{"formula": "ordered Ge0.5Sn0.5O2", "sg": "P21/m", "xc": "PBEsol", "mean distance from Sn to its 4 nearest neighbours [Å]": 2.014}